DFT results

[r2SCAN+rVV10] a-(In2O3)0.333(SiO2)0.4(ZnO)0.267 (remark: a learned potential made the glass): density d = 5.26 g/cm3
[r2SCAN] RhIrAl2 (space group P4/mmm, no. 123): ρ_calc = 10.90 g/cm3, formation energy ΔEcp relative to the most competing phases = -1 meV/atom, cohesive energy per atom = 6.04 eV per atom, electronic density of states at the Fermi level N(EF) = 0.26 per eV per atom
[r2SCAN+rVV10] BiTi2O6 (space group P-1): ρ_calc = 6.04 g/cm3, formation energy ΔEcp relative to the most competing phases = 18 meV/atom, cohesive energy per atom = 5.92 eV per atom
[r2SCAN+rVV10] In2(O2)F6 (space group Fmmm, no. 69) (remark: elastically unstable): ρ_calc = 3.70 g/cm3
[r2SCAN] CoNi3Au2Cu2N2 (space group Fmmm, no. 69): ρ_calc = 11.50 g/cm3, mean distance to the closest neighbouring atom = 2.061 angstrom, unit-cell parameter a = 7.491 angstrom, b = 7.625 angstrom, lattice parameter c = 7.928 angstrom, mean separation ⟨d⟩ between nickel and its 2 closest neighbors = 1.896 angstrom
[PBEsol] Sn3SSeTe (space group P3m1, no. 156): ρ_calc = 6.130 g/cm3, mean distance to the closest neighbouring atom = 2.958 angstrom, unit-cell parameter a = 4.245 angstrom, lattice parameter c = 10.32 angstrom, mean radius of the first coordination shell around the tin site = 3.000 angstrom
[r2SCAN] SrTi3Au5 (space group Imma): ρ_calc = 10.92 g/cm3, formation energy ΔEcp relative to the most competing phases = 56 meV/atom, cohesive energy per atom = 4.19 eV per atom, electronic density of states at the Fermi level N(EF) = 0.46 per eV per atom
[r2SCAN+U] RaCu(AsO4)F (space group P2_12_12_1, no. 19): ρ_calc = 6.44 g/cm3, formation energy ΔEcp relative to the most competing phases = -22 meV/atom
[r2SCAN+rVV10] a-Sb46Te54 (at.%) (remark: a learned potential made the glass): volumetric mass density = 5.893 g/cm3, Young's modulus = 20.365 GPa, ⟨CN⟩ = 2.747, mean nearest-neighbour bond distance = 2.906 angstrom, formation energy = 0.017 eV per atom
[r2SCAN] Zr2Ga (space group I4/mcm, no. 140): ρ_calc = 6.86 g/cm3, formation energy ΔEcp relative to the most competing phases = -13 meV/atom, cohesive energy per atom = 5.26 eV per atom, electronic density of states at the Fermi level N(EF) = 0.84 per eV per atom
[r2SCAN+rVV10] AgCuAs2Se4 (space group Fmm2): ρ_calc = 6.42 g/cm3
[r2SCAN] Ga4SnO8 (space group C2/m, no. 12): ρ_calc = 5.81 g/cm3, formation energy ΔEcp relative to the most competing phases = 10 meV/atom, cohesive energy per atom = 4.90 eV per atom